Simulation summary

Al<sub>6</sub>PdNi<sub>5</sub> (Cmmm) was studied in r2SCAN, where its intraband plasma frequency equals 6.61 eV, its √⟨v_F²⟩ equals 7.33 ×10⁵ m/s, its ρ<sub>0</sub> × λ equals 8.51 ×10⁻¹⁶ Ω m², its ħω_p,min equals 6.56 eV, its largest principal value of ω<sub>p</sub> equals 6.69 eV and its resistivity–mean free path product along the best axis equals 8.40 ×10⁻¹⁶ Ω m². Within PET-OMAD-S+D3(BJ) (machine-learned potential), Mg2ClI3 (Pm) is found to have a highest zone-center phonon frequency of the computed cell of 289.2 cm-1. Within HSE06, LaPdSbO6 (P312) is found to have a theoretical direct band gap of 3.56 eV, a theoretical E<sub>g</sub> (with SOC) of 3.50 eV and a theoretical smallest direct gap including spin–orbit coupling (SOC) of 3.51 eV. Within r2SCAN+SOC, the (110) face of Sc<sub>5</sub>Se<sub>4</sub>S (I4/m) (12.0 Å slab) is found to have a surface energy σ of 0.73 J/m^2.